When BaB4S7 in Pmn2_1, no. 31 is calculated with r²SCAN, the switching energy barrier ΔE (upper limit) is 145 meV/atom, the upper bound on the polar well depth is 84.0 meV/atom, the intrinsic coercive field E_c (upper bound) is 56.7 MV/cm and the nonpolar reference energy per atom above the polar state is 84.0 meV/atom. When Sc3GaO6 in Cmc2_1, no. 36 is calculated with r²SCAN, the switching energy barrier ΔE (upper limit) is 164 meV/atom, the upper bound on the polar well depth is 65.0 meV/atom, the intrinsic coercive field E_c (upper bound) is 408 MV/cm and the nonpolar reference energy per atom above the polar state is 128 meV/atom.